Calculated properties

r2SCAN+rVV10 run on monolayer PdSe2/Ti(10-11) (remark: the sheet didn't stay whole) finished: work of separation without relaxation = 6.81 J m-2, interlayer distance = 1.33 Å, work function Φ of the contact = 4.33 eV, vacuum-level shift ΔE_vac upon sheet adsorption = 1.03 eV
r2SCAN+rVV10 run on monolayer TiS3/Sb(0001) finished: work of separation without relaxation = 0.318 J m-2, interlayer distance = 3.34 Å, work function Φ of the contact = 4.19 eV, vacuum-level shift ΔE_vac upon sheet adsorption = 0.807 eV